With r2SCAN+rVV10, we obtain for cubic Rb2PtCl6(111) on top of rhombohedral Ba3As2O8(0001) a work of separation of 0.336 J m-2, a shortest nearest-neighbour distance across the interface of 3.03 Å and an interface dipole potential of 0.429 eV.
With r2SCAN+rVV10, we obtain for the Nb(110)–Sr2TiO4(001) interface (remark: this method failed a lab check: a work of adhesion's change between two substrates) a work of separation of 1.37 J m-2, a metal–substrate work of adhesion Wa (not exceeding 2σ_metal) of 1.37 J m-2 and a contact angle (CA) of 117 deg.
With r2SCAN+rVV10, we obtain for orthorhombic SrZrO3(001) on top of orthorhombic ScAlN2(010) [wurtzite (10-10)] a work of separation of 2.08 J m-2, a shortest nearest-neighbour distance across the interface of 1.98 Å and an interface dipole potential of 0.86 eV.
With r2SCAN+rVV10, we obtain for tetragonal Hf3Ge2(100) on top of TiSi2(010) (Fddd) a work of separation of 3.33 J m-2, a shortest nearest-neighbour distance across the interface of 2.41 Å and a ΔΦ (Hf3Ge2 relative to TiSi2) of -0.93 eV.
With r2SCAN+rVV10, we obtain for Cu(111) on MgB-ended MgB2(10−14) (aluminium diboride structure) a work of separation of 2.52 J m-2, a metal–substrate work of adhesion Wa (not exceeding 2σ_metal) of 2.52 J m-2, a contact angle (CA) of 69 deg and an interlayer distance at the interface of 1.65 Å.
Calculations on rhombohedral Y2C(0001) on top of orthorhombic MoO3(100) with r2SCAN+rVV10 (remark: this method failed a lab check: work of separation) yield a work of separation of 4.15 J m-2.
Calculations on P63/mmc BN(0001) on C2/c BiVO4(110) with r2SCAN+rVV10 yield a work of separation of 0.337 J m-2, a shortest nearest-neighbour distance across the interface of 2.78 Å and an interface dipole potential of -0.134 eV.
With r2SCAN+rVV10, we obtain for tetragonal TiAl(101) on top of orthorhombic Ag5SbS4(110) (remark: this method failed a lab check: work of separation) a work of separation of 2.34 J m-2.
With r2SCAN+rVV10, we obtain for HfO2(010) (Pbca) on top of trigonal La2O3(01-11) a work of separation of 2.01 J m-2, a shortest nearest-neighbour distance across the interface of 1.99 Å and an interface dipole potential of 1.96 eV.
Calculations on orthorhombic PtO2(010) on top of perovskite YCrO3(001) with r2SCAN+rVV10 yield a work of separation of 3.61 J m-2, a shortest nearest-neighbour distance across the interface of 1.91 Å and an interface dipole potential of 2.96 eV.
With r2SCAN+rVV10, we obtain for Pca21 ZrO2(110) on P2/c MgWO4(110) a work of separation of 3.05 J m-2, a shortest nearest-neighbour distance across the interface of 1.95 Å and an interface dipole potential of -0.973 eV.
With r2SCAN+rVV10, we obtain for orthorhombic LiC(101) on top of cubic CaO(100) a work of separation of 0.77 J m-2, a shortest nearest-neighbour distance across the interface of 1.88 Å and an interface dipole potential of 0.71 eV.